First-principles data

- CaFe2Al (Pmma): r2SCAN meta-GGA size of the Al NMR quadrupolar coupling CQ 5.60 MHz, Al NQR frequency ν_NQR (highest line) 1.65 MHz
- Ti6ON5 (C2/m): r2SCAN meta-GGA main component Vzz of the EFG tensor at O 0.31 ×10²¹ V/m², EFG asymmetry parameter η at the O site 0.87, size of the O NMR quadrupolar coupling CQ 0.192 MHz, O NQR frequency ν_NQR (highest line) 0.052 MHz
- Y2Co3Ru3B4 (P2/m): r2SCAN meta-GGA Y magnetic moment -0.03 μ_B
- Zr2NiAl2 (C2/c): r2SCAN meta-GGA avg. Im ε_inter for λ from 800 to 2500 nm 39
- SrAg2Al (R-3m): DFT (PBEsol) lowest q = 0 optical phonon frequency ν_opt (minus sign if imaginary) 78.34 cm^-1, phonon-limited in-plane resistivity ρab at room temperature 8.132 micro-ohm cm, phonon contribution to the c-axis resistivity at room temperature 37.87 micro-ohm cm, dimensionless electron–phonon coupling λel-ph 0.400, electron mean free path λ (300 K) 10.41 nm
- Ba2Ag2Ga3 (C2/m): r2SCAN meta-GGA (remark: metallic, and in good metals electrons carry most of the heat) B/G 1.96, speed of longitudinal sound waves 3.08 km/s, transverse sound velocity 1.70 km/s, average elastic wave velocity vm 1.89 km/s, ΘD 190 K, minimum lattice thermal conductivity κ_min 0.41 W/m-K
- Ni2MnPtO8 (P2/m): r2SCAN+U electronic density of states N(EF) with SO coupling 0.29 per eV per atom
- Li5PTe (P4/mmm): HSE06 hybrid DFT (remark: doubtful) hole effective mass mh* harmonically averaged over directions 0.495 m0
- La4P2Cl3 (P-3m1): vdW-DF-cx formation energy -1.99 eV per atom
- Pd3B/Si(001) interface: r2SCAN meta-GGA interface energy -0.21 J/m2
- Sn2N2BrI (Pmm2): r2SCAN+D3(BJ) hole effective mass mh* harmonically averaged over directions 0.480 m0, isotropic shear modulus μ (Hill approximation) 27.11 GPa, isotropic Young's modulus in the Voigt–Reuss–Hill (VRH) scheme 66.66 GPa, isotropic Poisson ratio (VRH) 0.230
- Cs4AuBr7 (C2/m): r2SCAN+rVV10 formation energy -1.39 eV per atom
- CuSe6Br2 (P-1): r2SCAN+rVV10 main component Vzz of the EFG tensor at Cu -6.21 ×10²¹ V/m², EFG asymmetry parameter η at the Cu site 0.25, size of the Cu NMR quadrupolar coupling CQ 33.0 MHz, Cu NQR frequency ν_NQR (highest line) 16.7 MHz, main component Vzz of the EFG tensor at Br 24.2 ×10²¹ V/m², EFG asymmetry parameter η at the Br site 0.14
- SrGaTaO5 (C2/c): TM theoretical minimum direct energy gap 3.698 eV
- Re(0001)/tungsten carbide-type MoC(10−10): r2SCAN+rVV10 interfacial work of separation 5.63 J/m2, work of adhesion (limited to the metal's work of cohesion) 5.63 J/m2, angle of contact 41 °, equilibrium interfacial distance d0 1.55 Å
- PaI4F (I4/m): r2SCAN+rVV10 shortest Pa–F bond length 2.25 Å, shortest Pa–I bond length 2.89 Å
- Ca4Pd5As5 (Cmcm): r2SCAN meta-GGA ωp 2.91 eV, RMS Fermi velocity 4.34 ×10⁵ m/s, ρλ 27.3 ×10⁻¹⁶ Ω m², lowest Drude plasma frequency 2.22 eV, highest plasma frequency ωp in any direction 3.79 eV, ρ × λ (best axis) 16.5 ×10⁻¹⁶ Ω m²
- LaPdAuGe2 (P4/nmm): r2SCAN meta-GGA (ρλ)_max (worst transport axis) 22.3 ×10⁻¹⁶ Ω m²
- Pd5PtAu2 (Pbam): r2SCAN meta-GGA ε′(633 nm) -14, imaginary part of the dielectric function at 633 nm 17
- C14H6Ag2N2NiO10 (P-1): HSE06 hybrid DFT theoretical monolayer bandgap Eg 3.15 eV
- OsGa3 (P4_2/mnm): HSE06 hybrid DFT theoretical lowest direct bandgap 1.48 eV, theoretical Eg (with SOC) 1.14 eV
- Li2CaAsP (I4mm): PET-MAD-S 1.6 (machine-learned potential) atomic volume 18.1 Å3/atom
- Zn2TaN3 (Cmc2_1), gap: HSE06, wavelength: 589, thickness: 500: r2SCAN with independent particles and HSE06's gap, where absorption reaches 1 per μm (remark: by direct transitions alone, 0.20 eV above the indirect gap) optical absorption edge taken at α = 1 μm⁻¹ 3.82 eV
- Zr3TaMn8 (Cm): r2SCAN meta-GGA formation energy -0.10 eV per atom
- RbCoRuCl6 (C2): r2SCAN+U+rVV10 atomic volume 27.2 Å3/atom
- Tl2AgAl3F12 (R-3m): r2SCAN meta-GGA formation energy -3.17 eV per atom
- Sc3Cu3Bi4 (I-43d): r2SCAN meta-GGA electron occupation of the 3d subshell per scandium atom 1.8, DOS-weighted average of E − E_VBM over occupied Sc 3d states -1.90 eV, electron occupation of the 3d subshell per copper atom 9.7, DOS-weighted average of E − E_VBM over occupied Cu 3d states -3.56 eV, electron occupation of the 6s subshell per bismuth atom 1.8, DOS-weighted average of E − E_VBM over occupied Bi 6s states -11.20 eV
- CuIn2PSe2 (I-4m2): r2SCAN+rVV10 (remark: may be too low, without LO-TO splitting) upper limit of the phonon spectrum 333 cm^-1
- InVSbF6 (P3): r2SCAN+U+rVV10 atomic volume 16.1 Å3/atom
- Ba3MnTi2O8 (P-3m1): r2SCAN+U avg. spin mag. moment per Mn (own + induced) 5 μ_B
- CsRb2I3 (P-3m1): r2SCAN shifted to the HSE06 gap + SOC long-wavelength refractive index 1.70, high-frequency dielectric constant ε∞ 2.89, real part of the complex refractive index at 589 nm 1.74, long-wavelength birefringence 0.002, optical anisotropy Δn (589 nm) 0.002, Abbe number 26
- ZrTi2Mn (Immm): r2SCAN meta-GGA main component Vzz of the EFG tensor at Zr -6.77 ×10²¹ V/m², EFG asymmetry parameter η at the Zr site 0.28, size of the Zr NMR quadrupolar coupling CQ 28.8 MHz, Zr NQR frequency ν_NQR (highest line) 8.51 MHz, main component Vzz of the EFG tensor at Ti 3.11 ×10²¹ V/m², EFG asymmetry parameter η at the Ti site 0.04